Simulation summary

Sr3In8Sn3 in Immm by Meep, on r2SCAN+rVV10 => polarization extinction ratio (PER) of the wire grid at 193 nm 3.6 dB, wire-grid transmission for the passed polarisation at 193 nm 26 %
Ga11Ti2V11O48 in P1 by Meep, on r2SCAN with the gap of HSE06 => polarization extinction ratio (PER) of the wire grid at 193 nm 58.2 dB
Ni<sub>5</sub>(SeO<sub>3</sub>)<sub>4</sub>Br<sub>2</sub> in P-1 by Meep, on r2SCAN+U with the gap of HSE06 => polarization extinction ratio (PER) of the wire grid at 193 nm 21.7 dB, wire-grid transmission for the passed polarisation at 193 nm 33 %
monoclinic AlNbO4 in C2/m by Meep, on r2SCAN with the gap of HSE06 => polarization extinction ratio (PER) of the wire grid at 193 nm 34.7 dB, wire-grid transmission for the passed polarisation at 193 nm 19 %